{"formula": "Hf2ZrIr3", "sg": "Cmmm", "xc": "r²SCAN", "calculated E_gap with SO coupling [eV]": 0.00}
{"formula": "IrAgGa4", "sg": "Cmmm", "xc": "r²SCAN", "calculated E_gap with SO coupling [eV]": 0.00}
{"formula": "NaCuUS4", "sg": "P2_1/m", "xc": "r²SCAN", "calculated E_gap with SO coupling [eV]": 0.00}
{"formula": "Nb3Mo2Ir", "sg": "Cmmm", "xc": "r²SCAN", "calculated E_gap with SO coupling [eV]": 0.00}
{"formula": "Ba3SnAs3", "sg": "Pnma", "xc": "r²SCAN+rVV10", "calculated E_gap with SO coupling [eV]": 0.00}
{"formula": "Sc5HfIn4", "sg": "P4/mmm", "xc": "r²SCAN", "calculated E_gap with SO coupling [eV]": 0.00}
{"formula": "CaIn4SnS8", "sg": "R3m", "xc": "HSE", "calculated E_gap with SO coupling [eV]": 0.00}
{"formula": "Hf4Ni3P8", "sg": "P-4m2", "xc": "r²SCAN", "calculated E_gap with SO coupling [eV]": 0.00}